Computed values

r2SCAN+rVV10 predicts that orthorhombic CZGS has a volume of 18 Å³ per atom.
r2SCAN+rVV10 gives Mg<sub>3</sub>BiSb (P3m1, No. 156) a volume of 27 Å³ per atom.
r²SCAN gives NbRu<sub>6</sub>In<sub>5</sub> (Cmmm, No. 65) a volume of 16 Å³ per atom.
r²SCAN predicts that LuTiAl6 (P-6m2) has a volume of 17 Å³ per atom.
PET-MAD-S 1.6 (machine-learned potential) predicts that Ga<sub>2</sub>Al<sub>2</sub>N<sub>3</sub>As (P3m1, No. 156) (at 20 GPa) has a volume of 12 Å³ per atom.
r²SCAN gives HfTa<sub>2</sub>C<sub>2</sub> (Immm, No. 71) a volume of 14 Å³ per atom.
r2SCAN+rVV10 gives BiInSn<sub>2</sub>Te<sub>5</sub> (Cmc2<sub>1</sub>, No. 36) a volume of 34 Å³ per atom.
PBEsol predicts that V4Pt (R-3m) has a volume of 13 Å³ per atom.